According to PBEsol, Cu4 Pb5 Sn3 [P4̄3m] has a volume of the unit cell (Z = 1) of 282.4 Å³.
According to BEEF-vdW, rhombohedral PrAlO₃ has a cell volume (hexagonal axes) of 332.1 Å³ and a number of formula units Z of 6.
At the PBEsol level, Br4 Cs2 In1 K1 [P2/m] shows a unit cell volume of 321.9 Å³ and a number of formula units Z of 1.
According to MACE-MPA-0 (machine-learned potential), As3 Ga4 Sb1 [P4̄3m] has a volume of the conventional unit cell (8 atoms) of 201.2 Å³.
According to PBEsol, orthorhombic PtSi [Pnma] has a conventional cell volume of 119.6 Å³ and a number of atoms in the cell of 8.
According to SevenNet-l3i5 (machine-learned potential), Al1 B1 In2 N4 [Cm] has a conventional cell volume (Z = 2) of 190.0 Å³ and a volume per atom of 11.88 Å³.
According to r2SCAN+D4, Al1 Li1 O6 Si2 [C222] has a volume of the conventional unit cell (Z = 2) of 258.8 Å³ and a volume per atom of 12.94 Å³.
According to PBEsol, Ni2MnF6 [P42/mnm] has a volume of the unit cell of 206.3 Å³ and a number of formula units Z of 2.
According to PET-OMAD-S (machine-learned potential), Co9 S8 [Fm3̄m] has a volume of the conventional unit cell (68 atoms) of 894.1 Å³.
At the PET-OMat-S (machine-learned potential) level, In1 Rh4 Sc2 Zn1 [R3̄m] shows a conventional cell volume (hexagonal axes) of 384.2 Å³, a number of formula units Z of 3 and a volume per atom of 16.01 Å³.
According to PBE, Ga3 In2 P5 [R3m] has a cell volume (hexagonal axes, 30 atoms) of 692.0 Å³.
At the PBE level, ilmenite-type LiAsO3 [R-3] shows a cell volume V (hexagonal axes) of 299.7 Å³ and a number of atoms in the cell of 30.